With GGA-PBEsol, we obtain for GeGa$_{2}$Te$_{4}$ (I$\bar{4}$m2) a unit-cell volume of 371.6 Å³ and a number of formula units Z of 2.

With r²SCAN+U, we obtain for FeH$_{2}$P$_{2}$O$_{7}$ (C2/c) a volume of the conventional unit cell of 503.0 Å³ and a number of formula units Z of 4.

With PBE+U, we obtain for Li2CaV2O7 (Cmcm) a cell volume V (Z = 4) of 501.1 Å³.

With r²SCAN, we obtain for Sr$_{3}$Ga$_{2}$S$_{6}$ (C2/c) a unit cell volume of 1089 Å³ and a number of formula units Z of 4.

With PET-OMat-S (machine-learned potential), we obtain for VCr$_{2}$ (P2$_{1}$/m) a volume of the conventional unit cell (Z = 2) of 72.50 Å³ and a volume per atom of 12.08 Å³.

Calculations on LaSc$_{3}$ (P$\bar{6}$m2) with r²SCAN+SOC yield a unit cell volume (4 atoms) of 110.8 Å³.

With r²SCAN, we obtain for W7Re2B4C7 (Pmm2) a volume of the conventional unit cell of 400.8 Å³, a number of formula units Z of 2 and a volume per atom of 10.02 Å³.

Calculations on FePtPdNi (Pmmm) with WC yield a volume of the conventional unit cell (4 atoms) of 52.78 Å³ and a volume per atom of 13.19 Å³.

Calculations on Sr$_{2}$Co$_{2}$O$_{5}$ (Ima2) with HSEsol yield a volume of the unit cell (36 atoms) of 464.0 Å³.

Calculations on Ni2In2Bi (P3m1) with GGA-PBEsol yield a unit-cell volume of 190.5 Å³, a number of formula units Z of 2 and a volume per atom of 19.05 Å³.

Calculations on MnFe$_{11}$Pt$_{4}$Pd$_{2}$Ni$_{2}$ (I4mm) with r²SCAN yield a cell volume V of 524.6 Å³, a number of formula units Z of 2 and a volume per atom of 13.12 Å³.

Calculations on ZnHfO$_{3}$ (R3c) with MACE-MPA-0 (machine-learned potential) (remark: doubtful) yield a volume of the unit cell (hexagonal axes, 30 atoms) of 361.9 Å³.